Computed values

Sr5(PO4)3F (P63/m), neutral Sr vacancy, site 4f at 1/3 2/3 -0.0, Sr-rich | r²SCAN | defect formation enthalpy ΔHf 11.24 eV